Calculated properties

Within r2SCAN, Mo2Ti2N3 (space group I4/mmm) is found to have a shear modulus G of 178 GPa and a Young's modulus of elasticity of 445 GPa.
C2H10N2O8P2Zn2 (space group C2/c) was studied in r2SCAN+rVV10, where its shear modulus G equals 21.4 GPa, its Young's modulus of elasticity equals 54.0 GPa, its transverse contraction ratio equals 0.26, its mass density equals 2.71 g cm⁻³, its bulk modulus −V(∂P/∂V) equals 35.3 GPa and its A^U equals 0.92.